[DFT (LDA)] orthorhombic Cu2NiRh (#25): total magnetic moment = 0.00 μB per formula unit
[hybrid DFT (HSE06)] triclinic Ni15O32RhSi8 (#2) (remark: the magnetic order is undecided): total magnetic moment = 1.00 μB per formula unit